1. YGaN2 (P-4m2): DFT-PBE ε_s 14.0
2. PSCl (Cm): r²SCAN+D4 E_form -0.45 eV per atom
3. NbMo (Cmmm): MACE-MPA-0 (machine-learned potential) bulk modulus B_0 250 GPa
4. BaCaN (R3m): DFT-r2SCAN cell volume per atom 29.1 Å³/atom